When CaAl2C2 (space group P-3m1) is calculated with r2SCAN meta-GGA, the volumetric mass density is 3.021 g/cm3, the avg. NN distance rNN is 2.182 angstrom, the lattice constant a is 3.461 angstrom, the c-axis length is 6.256 angstrom and the avg. NN distance at the Ca site (12 neighbors) is 2.868 angstrom.
When Cu3MnMg2 (space group No. 166) is calculated with r2SCAN meta-GGA, the volumetric mass density is 5.42 g/cm3, the cohesive energy per atom is 3.11 eV atom⁻¹ and the electronic density of states at the Fermi level N(EF) is 0.51 per eV per atom.